Within r2SCAN meta-GGA, Sc6Ni5Al (#65) is found to have an E_hull of 39 meV/atom, a cohesive energy E_c of 4.70 eV atom⁻¹, a total density of states (TDOS) at E_F of 0.70 per eV per atom, a γ_bare of 19.7 mJ/(mol K²) and a crystallographic density D_x of 5.03 g/cm³.
trigonal BaSi2 (P-3m1) (at 0.5 GPa) was studied in DFT (PBEsol), where its entropy at 298.15 K equals 95.25 J/(mol K).
Within PBEsol+DMFT, Pb2RuTaO6 (#123) (+2% biaxial strain in the (110) plane, other dimensions held) is found to have an electronic heat capacity coefficient of 28.94 mJ/(mol K²).
Zr2Ti4C3As3 (#15) was studied in r2SCAN meta-GGA, where its E_hull equals 97 meV/atom, its cohesive energy E_c equals 6.15 eV atom⁻¹, its total density of states (TDOS) at E_F equals 0.70 per eV per atom, its γ_bare equals 19.8 mJ/(mol K²) and its crystallographic density D_x equals 6.12 g/cm³.
ZnFe2AsO4 (C2/c) was studied in r²SCAN+U, where its E_hull equals 389 meV/atom, its total density of states (TDOS) at E_F equals 0.03 per eV per atom, its γ_bare equals 0.48 mJ/(mol K²) and its crystallographic density D_x equals 5.77 g/cm³.
amorphous Ti75Al25 was studied in r2SCAN meta-GGA (remark: a learned potential made the glass; some cells are partly ordered), where its S_vib at T = 300 K equals 3.40 k_B per atom and its zero-point energy equals 39.4 meV/atom.
Ag2CdSiTeS3 (#8) was studied in r2SCAN meta-GGA, where its phonon contribution to the entropy (T = 50 K) equals 62.4 J/(mol K), its phonon contribution to the entropy (T = 100 K) equals 131.2 J/(mol K), its phonon contribution to the entropy (T = 200 K) equals 232.8 J/(mol K), its phonon contribution to the entropy (T = 298 K) equals 302.4 J/(mol K), its phonon contribution to the entropy (T = 600 K) equals 435.2 J/(mol K) and its phonon contribution to the entropy (T = 1000 K) equals 536.0 J/(mol K).
Within PBEsol+DMFT, a sheet of V3Te2 (I4/mmm) (3 layers) is found to have an electronic heat capacity coefficient of 11.465 mJ/(mol K²).
Ba5PtAg2O (Cmc21) was studied in r2SCAN meta-GGA, where its E_hull equals 52 meV/atom, its cohesive energy E_c equals 3.64 eV atom⁻¹, its total density of states (TDOS) at E_F equals 0.53 per eV per atom, its γ_bare equals 11.25 mJ/(mol K²), its crystallographic density D_x equals 5.58 g/cm³ and its E_form (SOC) equals -0.905 eV atom⁻¹.
Within PBEsol+DMFT, La3Ni2S6 (#139) is found to have an electronic heat capacity coefficient of 43.98 mJ/(mol K²).
HfNi7P2 (#139) was studied in r2SCAN meta-GGA, where its E_hull equals 44 meV/atom, its cohesive energy E_c equals 5.09 eV atom⁻¹, its total density of states (TDOS) at E_F equals 0.40 per eV per atom, its γ_bare equals 9.3 mJ/(mol K²), its crystallographic density D_x equals 8.96 g/cm³ and its E_form (SOC) equals -0.519 eV atom⁻¹.
YScRh4 (#216) was studied in r2SCAN meta-GGA, where its E_hull equals 35 meV/atom, its cohesive energy E_c equals 5.73 eV atom⁻¹, its total density of states (TDOS) at E_F equals 0.51 per eV per atom, its γ_bare equals 7.20 mJ/(mol K²) and its crystallographic density D_x equals 8.94 g/cm³.
Within PBEsol+DMFT, HfCoGe (#62) (+1.2% biaxial strain in the (001) plane) is found to have an electronic heat capacity coefficient of 6.846 mJ/(mol K²).
Within r2SCAN meta-GGA, Rh2FeIn (P4/mmm) is found to have an E_hull of 8 meV/atom, a cohesive energy E_c of 4.85 eV atom⁻¹, a total density of states (TDOS) at E_F of 0.32 per eV per atom, a γ_bare of 3.00 mJ/(mol K²) and a crystallographic density D_x of 10.46 g/cm³.
Within r2SCAN meta-GGA, YNi2Zn4 (#136) is found to have an E_hull of 44 meV/atom, a cohesive energy E_c of 3.10 eV atom⁻¹, a total density of states (TDOS) at E_F of 0.40 per eV per atom, a γ_bare of 6.65 mJ/(mol K²) and a crystallographic density D_x of 7.43 g/cm³.
Ba2Pt4Sn3Bi (#115) was studied in r2SCAN meta-GGA, where its E_hull equals 21 meV/atom, its cohesive energy E_c equals 4.70 eV atom⁻¹, its total density of states (TDOS) at E_F equals 0.53 per eV per atom, its γ_bare equals 12.4 mJ/(mol K²), its crystallographic density D_x equals 10.82 g/cm³ and its E_form (SOC) equals -0.764 eV atom⁻¹.
Within r2SCAN meta-GGA, K2Au3 (#71) is found to have an E_hull of 0.0 meV/atom, a cohesive energy E_c of 2.76 eV atom⁻¹, a total density of states (TDOS) at E_F of 0.20 per eV per atom, a γ_bare of 2.40 mJ/(mol K²), a crystallographic density D_x of 8.24 g/cm³ and an E_form (SOC) of -0.354 eV atom⁻¹.
Within r2SCAN meta-GGA, Sc7BCl12 (#146) is found to have a C_V,m at 50 K of 102 J/(mol K), a C_V,m at 100 K of 266 J/(mol K), a C_V,m at 200 K of 408 J/(mol K), a C_V,m at 298 K of 454 J/(mol K), a C_V,m at 600 K of 486 J/(mol K) and a C_V,m at 1000 K of 494 J/(mol K).
MgTiCoPt (#216) was studied in r2SCAN meta-GGA, where its E_hull equals 37 meV/atom, its cohesive energy E_c equals 4.82 eV atom⁻¹, its total density of states (TDOS) at E_F equals 0.33 per eV per atom, its γ_bare equals 3.12 mJ/(mol K²), its crystallographic density D_x equals 9.30 g/cm³ and its E_form (SOC) equals -0.618 eV atom⁻¹.
Within r2SCAN meta-GGA, MnPd9Cu2 (#123) is found to have an E_hull of 11 meV/atom, a cohesive energy E_c of 4.16 eV atom⁻¹, a total density of states (TDOS) at E_F of 0.85 per eV per atom, a γ_bare of 24.0 mJ/(mol K²) and a crystallographic density D_x of 10.97 g/cm³.
YNiTe2 (#10) was studied in r²SCAN+rVV10, where its E_hull equals 133 meV/atom, its cohesive energy E_c equals 4.54 eV atom⁻¹, its total density of states (TDOS) at E_F equals 0.42 per eV per atom, its γ_bare equals 3.96 mJ/(mol K²), its crystallographic density D_x equals 6.47 g/cm³ and its E_form (SOC) equals -0.966 eV atom⁻¹.
Ca2NF (#166) was studied in DFT (PBEsol), where its lowest zone-center optical phonon frequency (negative if imaginary) equals 133.9 cm⁻¹, its average linear thermal expansion coefficient at 300 K equals 20.26 ×10⁻⁶ K⁻¹, its α_⊥c(300 K) equals 17.15 ×10⁻⁶ K⁻¹, its CTE ∥ c at 300 K equals 26.48 ×10⁻⁶ K⁻¹, its thermodynamic Grüneisen parameter γ_th at 300 K equals 1.825 and its isobaric heat capacity at 300 K equals 89.76 J/(mol K).
Within r2SCAN meta-GGA, GaAlAsN (#156) is found to have an entropy at 298.15 K of 94.52 J/(mol K).
Within PBEsol+DMFT, CoN2 (#14) (on the lattice of IrN2) is found to have an electronic heat capacity coefficient of 13.572 mJ/(mol K²).
Within r2SCAN meta-GGA, Sc3NiRh2Ga3 (#189) is found to have an E_hull of 22 meV/atom, a cohesive energy E_c of 4.85 eV atom⁻¹, a total density of states (TDOS) at E_F of 0.53 per eV per atom, a γ_bare of 11.25 mJ/(mol K²) and a crystallographic density D_x of 6.94 g/cm³.
MgB (#166) was studied in r²SCAN+rVV10, harmonic, where its r2SCAN first phonon gap ω_top/ω_bottom (no gap = 1) equals 1.09, its DFT-r2SCAN zero point energy equals 78.5 meV/atom and its vibrational entropy S_vib at 298 K (r2SCAN) equals 29.8 J/(mol K).
Pd3ZnSb (#11) was studied in r2SCAN meta-GGA, where its E_hull equals 77 meV/atom, its cohesive energy E_c equals 3.69 eV atom⁻¹, its total density of states (TDOS) at E_F equals 0.38 per eV per atom, its γ_bare equals 4.45 mJ/(mol K²), its crystallographic density D_x equals 10.51 g/cm³ and its E_form (SOC) equals -0.422 eV atom⁻¹.
Within r2SCAN meta-GGA, Ba2Ag2In (#127) is found to have an E_hull of 82 meV/atom, a cohesive energy E_c of 2.77 eV atom⁻¹, a total density of states (TDOS) at E_F of 0.75 per eV per atom, a γ_bare of 8.85 mJ/(mol K²) and a crystallographic density D_x of 6.15 g/cm³.
ScGaO3 (C2/m) was studied in r²SCAN, harmonic, at constant volume, where its harmonic vibrational heat capacity at 298 K calculated with r2SCAN equals 92.5 J/(mol K).
ScZr2Rh (P4mm) was studied in r2SCAN meta-GGA, where its E_hull equals 80 meV/atom, its cohesive energy E_c equals 5.67 eV atom⁻¹, its total density of states (TDOS) at E_F equals 0.76 per eV per atom, its γ_bare equals 7.20 mJ/(mol K²) and its crystallographic density D_x equals 6.73 g/cm³.
V2SnSb (Pmmm) (1 + 1 superlattice) was studied in PBEsol+DMFT, where its electronic heat capacity coefficient equals 9.260 mJ/(mol K²).
Within r2SCAN meta-GGA, Cu2SnF8 (#12) is found to have a phonon contribution to the entropy (T = 50 K) of 26 J/(mol K), a phonon contribution to the entropy (T = 100 K) of 84 J/(mol K), a phonon contribution to the entropy (T = 200 K) of 194 J/(mol K), a phonon contribution to the entropy (T = 298 K) of 279 J/(mol K), a phonon contribution to the entropy (T = 600 K) of 453 J/(mol K) and a phonon contribution to the entropy (T = 1000 K) of 590 J/(mol K).